r2SCAN+rVV10 run on Sb2Te3 (antimony(III) telluride) (C2/m, #12) finished: isochoric specific heat at 298 K = 0.195 J/(g K)
DFT-r2SCAN run on Mg2SnO4 (P4122) finished: isochoric specific heat at 298 K = 0.557 J/(g K)
DFT-r2SCAN run on Hf2Gd2O5S2 (I4/mmm, #139) finished: isochoric specific heat at 298 K = 0.279 J/(g K)
DFT-r2SCAN run on CuKSe (P6_3/mmc, #194) finished: isochoric specific heat at 298 K = 0.398 J/(g K)
DFT-r2SCAN run on ScYO2Se (P2_1/m, #11) finished: isochoric specific heat at 298 K = 0.421 J/(g K)
r2SCAN+rVV10 run on SrCaTe2 (P4/mmm) finished: isochoric specific heat at 298 K = 0.254 J/(g K)
r2SCAN+rVV10 run on Bi2AsS2 (C2/m, #12) finished: isochoric specific heat at 298 K = 0.212 J/(g K)
r2SCAN+rVV10 run on SnSr4S5 (I4, #79) finished: isochoric specific heat at 298 K = 0.376 J/(g K)
DFT-r2SCAN run on FeCaAsF (P4/nmm, #129) finished: isochoric specific heat at 298 K = 0.481 J/(g K)
DFT-r2SCAN run on GaPdTeO6 (C2/c, #15) finished: isochoric specific heat at 298 K = 0.411 J/(g K)
DFT-r2SCAN run on FeGa3 (iron trigallide) (P4_2/mnm, #136) finished: isochoric specific heat at 298 K = 0.348 J/(g K)
r2SCAN+rVV10 run on Cs2SiSe4 (C2/m, #12) finished: isochoric specific heat at 298 K = 0.269 J/(g K)
r2SCAN+rVV10 run on CuErBaSe3 (Cmcm, #63) finished: isochoric specific heat at 298 K = 0.239 J/(g K)
DFT-r2SCAN run on NH4CsF2 (Pnma) finished: isochoric specific heat at 298 K = 0.572 J/(g K)
r2SCAN+rVV10 run on C2H6N4O (P2_1/c, #14) finished: isochoric specific heat at 298 K = 1.34 J/(g K)
r2SCAN+rVV10 run on molybdomenite (lead selenite) finished: isochoric specific heat at 298 K = 0.302 J/(g K)
DFT-r2SCAN run on Ca3TeO6 (P21/c) finished: isochoric specific heat at 298 K = 0.562 J/(g K)
DFT-r2SCAN run on Na4TiO4 (P-1) finished: isochoric specific heat at 298 K = 0.900 J/(g K)